Computed values

G0W0 with spin-orbit coupling gives GeMoN4 (R3m) a calculated VBM–CBM gap of 1.84 eV.
r2SCAN+DMFT at 600 K with a fixed double counting predicts that Ta4Nb2C5 (C2/m) has a DMFT magnetic-ion character of the band-edge states (lesser of the two edge values, 0 if there is no gap or a broad band defines it) of 0.00 %.
r²SCAN predicts that Al2PtFe (Fm-3m, #225) has a magnetic moment per atom of 0.00 μB per atom.
r²SCAN predicts that Ir2TbB2 (Fddd, #70) (remark: has imaginary modes) has a most negative phonon frequency of -10 cm^-1 and a largest phonon frequency in the Brillouin zone of 836 cm^-1.
r²SCAN gives Ba2Pd5Sb (I4mm) an intraband plasma frequency of 2.50 eV, a square root of the mean-square Fermi velocity of 3.54 ×10⁵ m/s, a bulk resistivity × electron mean free path of 30.5 ×10⁻¹⁶ Ω m², a lowest Drude plasma frequency of 1.42 eV, a ħω_p (max) of 2.89 eV and a ρλ product along the best axis of 24.0 ×10⁻¹⁶ Ω m².
revTPSS predicts that AgIO3 (Pca21) (remark: it relaxed far from the starting structure) has an E_f of -0.23 eV atom⁻¹. Experiment gives it a formation enthalpy of -171.1 kJ/mol, or -0.3547 eV/atom (298 K).
r2SCAN+rVV10 predicts that a disordered solid solution of Hf(S0.111Se0.889)2 (P-3m1, #164) has a cell volume per atom of 24.9 Å3/atom.
PET-MAD-S 1.6 (machine-learned potential) gives Al8Ge (I4/mmm) a K0 of 81 GPa.
r2SCAN+U predicts that CoGaCrO4 (P4122) has an rms displacement of O along c at 298 K of 0.067 angstrom and a root-mean-square displacement of oxygen perpendicular to the c axis at 298 K of 0.067 angstrom.
r2SCAN+rVV10 predicts that AuSbSe (Cm) has an Au 5d PDOS at EF (states/eV/Au atom) of 0.058, a Sb 5s PDOS at EF (states/eV/Sb atom) of 0.026, a Sb 5p PDOS at EF (states/eV/Sb atom) of 0.34 and a Se 4p PDOS at EF (states/eV/Se atom) of 0.16.
PBEsol predicts that AlIrSc2 (P4/mmm, #123) has a C13 of 95.19 GPa, a C33 of 135.3 GPa, a C44 of 86.10 GPa and a Poisson's ratio from the Hill-averaged bulk and shear moduli of 0.380.
HSE06 predicts that lead zirconate titanate 50/50 (R3m, #160) has a calculated VBM–CBM gap of 3.88 eV.
r²SCAN gives InCuPdZr (F-43m, #216) (on the lattice of TiPdCuIn) a K0 of 206 GPa.
LDA gives As2SO2 (P1, #1) (P1 order with 44% unlike pairs) (remark: doubtful: it relaxed to a cell whose proportions differ from the given one's by over 8%) an E_f of -0.85 eV atom⁻¹.
r2SCAN+U predicts that MoLaO4 (I41/a, #88) has a magnetic polarization J of 0.14 T.
r²SCAN predicts that Rh5CrMg2B2(110) (P4/mbm, #127) (terminated by half a plane of Cr over MgRh2) has an atom-projected moment m of the Cr atoms closest to the surface of 3.69 μB.
r²SCAN predicts that GaAu6La2 (P-3m1, #164) has a cell volume per atom of 21.7 Å3/atom.
r2SCAN and r2SCAN+rVV10 predicts that ZnMgTe2 (Pmn21, #31) has a frequency of the highest polar LO mode of 286 cm^-1.
r2SCAN+rVV10 gives InAlSnO5 (P-1) a calculated VBM–CBM gap of 2.53 eV.
r2SCAN+rVV10 predicts that AgLaBaTe2S (Cmcm, #63) has an energy separation between the two highest valence bands of 0.00 eV.
r²SCAN predicts that Sb 3d core electrons in MnSrSbF (P4/nmm, #129) (reference: antimony, in space group 166) has a binding energy EB (E_VBM = 0) of 527.17 eV, a XPS chemical shift of -1.03 eV, a core-level binding energy shift due to initial-state effects of -1.60 eV and a final-state part of the XPS binding energy shift of 0.58 eV.
r²SCAN predicts that ZnAl2Se2S2 (C2) has an energy separation between the two highest valence bands of 0.32 eV.
r²SCAN predicts that Ta4Hf2C3P3 (C2/c, #15) has a K0 of 232 GPa.
r2SCAN+rVV10 gives Na4Cd3(CO3)4(OH)2 (P21/c, #14) a mean Bader charge on sodium atoms of 0.89 e, a mean Bader charge on cadmium atoms of 1.39 e, a mean Bader charge on hydrogen atoms of 0.61 e, a mean Bader charge on carbon atoms of 2.34 e and a mean Bader charge on oxygen atoms of -1.31 e.